Simulation summary

DFT-HSE06 gives aluminum orthovanadate (space group I41/amd, no. 141) a cell volume V of 260.3 Å³ and a number of formula units Z of 4.
r²SCAN+rVV10 predicts that RaCl4 (space group C2/m, no. 12) has a cell volume V (Z = 2) of 277.2 Å³ and a volume per atom of 27.72 Å³.
DFT-PBEsol predicts that Sr2ScTaO6 (space group P4/mmm, no. 123) has a cell volume V of 131.5 Å³, a number of atoms in the cell of 10 and a volume per atom of 13.15 Å³.
DFT-PBEsol gives BaFBr (space group P-6m2, no. 187) a cell volume V of 78.52 Å³ and a number of atoms in the cell of 3.
DFT-PBEsol predicts that ZrVC2 (space group P4/mmm, no. 123) has a cell volume V of 43.29 Å³ and a number of formula units Z of 1.
DFT-PBEsol predicts that Nb2VCr21 (space group C2/m, no. 12) has a cell volume V (Z = 2) of 563.9 Å³.
DFT-PBEsol gives TiVRu2 (space group Fm-3m) a cell volume V of 217.3 Å³ and a number of atoms in the cell of 16.
r²SCAN+rVV10 gives Tl3IF2 (space group P21/m, no. 11) a cell volume V (Z = 2) of 326.2 Å³ and a volume per atom of 27.18 Å³.